Within r2SCAN, NiIr [Pmmn] (remark: metallic, and in good metals electrons carry most of the heat) is found to have a carrier thermal conductivity at 300 K according to the Wiedemann–Franz law of 63 W/m-K, a bulk/shear modulus ratio of 2.21, a longitudinal wave speed c_L of 5.15 km s⁻¹, a shear sound velocity of 2.74 km s⁻¹, an average sound speed v_avg of 3.06 km s⁻¹, a Debye temperature T_D of 391 K and a minimal lattice thermal conductivity (k_min) of 1.1 W/m-K.